[r2SCAN] Li5BO4 (#61): density = 2.30 g/cm³, energy above competing phases = 55 meV/atom, cohesive energy = 4.78 eV/atom